Computed values

| Crystal | Space group | Theory | Result |
|---|---|---|---|
| Ba3In | P63/m | DFT (PBEsol) | unit-cell volume (8 atoms) 353.5 Å³ |
| CoTa2 | I4/mcm | EAM (force field) | conventional cell volume 188.8 Å³; number of formula units Z 4 |
| Nb2NiSi2 | C2/m | r2SCAN meta-GGA | volume of the conventional unit cell (20 atoms) 283.6 Å³ |
| FeMn2Ni | P4/mmm | MACE-MPA-0 (machine-learned potential) | cell volume (8 atoms) 96.14 Å³; volume per atom 12.02 Å³ |
| BaMgAs2 | Fmm2 | r2SCAN+rVV10 | cell volume (Z = 8) 864.0 Å³; volume per atom 27.00 Å³ |
| orthorhombic CsO4Re | - | r2SCAN meta-GGA | volume of the conventional unit cell 493.2 Å³; number of formula units Z 4 |
| BaO2PbS | P4/mmm | PBE+D3 | unit-cell volume (Z = 1) 104.8 Å³; volume per atom 20.96 Å³ |
| O4Pb2Si | P-1 | r2SCAN meta-GGA | unit cell volume 451.9 Å³; number of atoms in the cell 28 |
| M-O4TaY | - | DFT (PBE) | unit cell volume (Z = 4) 298.6 Å³ |
| Ge3Ta5 | I4/mcm | PBE+D3 | unit-cell volume (32 atoms) 522.2 Å³ |
| AlNi6Pd | P4/mmm | EAM (force field) | volume of the conventional unit cell (Z = 1) 96.37 Å³ |
| In2Mg3Zn | P4/mmm | r2SCAN meta-GGA | unit cell volume (6 atoms) 126.0 Å³ |
| rhombohedral Bi2Se3 | - | MACE-MPA-0+D3(BJ) (machine-learned potential) | unit-cell volume (hexagonal axes) 424.3 Å³; number of atoms in the cell 15 |
| NV | P-62m | GFN1-xTB (tight binding) | conventional cell volume 50.35 Å³; number of formula units Z 3 |
| CdCl6CsY | P312 | r2SCAN+SOC | cell volume 319.4 Å³; number of formula units Z 1 |
| BaSrHfZrO6 | F-43m | MACE-MPA-0 (machine-learned potential) | conventional cell volume 592.6 Å³; number of formula units Z 4 |
| Cu2Li3O4 | C2/m | r2SCAN meta-GGA | volume of the unit cell 174.1 Å³; number of formula units Z 2; volume per atom 9.670 Å³ |
| CsNa4CuO2Se | P4/mmm | HSE12 | unit cell volume 210.6 Å³; number of formula units Z 1; volume per atom 23.40 Å³ |
| fcc Ir | Fm-3m | r2SCAN meta-GGA | unit-cell volume (4 atoms) 57.16 Å³ |
| Ce2N2Se | P-3m1 | DFT (PBEsol) | cell volume 90.50 Å³; number of atoms in the cell 5 |
| S3Si2 | R-3m | r2SCAN+rVV10+SOC | cell volume V (hexagonal axes) 260.5 Å³; number of atoms in the cell 15; volume per atom 17.37 Å³ |
| InLa2O2 | I4/mmm | HSEsol | unit cell volume (10 atoms) 239.0 Å³ |
| Al2AsGaP2 | Imm2 | DFT (PBE) | unit cell volume (Z = 2) 260.9 Å³ |
| AsBrCa2 | R-3m | HSEsol | volume of the conventional unit cell (hexagonal axes) 331.7 Å³; number of formula units Z 3 |
| PV2 | Pnma | r2SCAN meta-GGA | volume of the unit cell 150.5 Å³; number of atoms in the cell 12 |
| TaW2Mo | Fm-3m | r2SCAN meta-GGA | cell volume V 260.0 Å³; number of atoms in the cell 16; volume per atom 16.25 Å³ |
| Fe2O3Pr2Se2 | I4/mmm | r2SCAN meta-GGA | unit-cell volume (18 atoms) 307.4 Å³ |
| YScN2 | C2/m | DFT (PBEsol) | unit cell volume 306.9 Å³; number of atoms in the cell 24 |
| CsSe2Y | P63/mmc | r2SCAN meta-GGA | conventional cell volume (8 atoms) 260.3 Å³; volume per atom 32.54 Å³ |
| Ag4Au5Pd | Cmmm | EAM (force field) | unit-cell volume 332.2 Å³; number of formula units Z 2 |
| HfO5Zn3 | Pnma | r2SCAN meta-GGA | unit cell volume 842.4 Å³; number of formula units Z 8 |
| TiZn | P4/nmm | PET-OMAD-S (machine-learned potential) | unit-cell volume (Z = 2) 60.32 Å³ |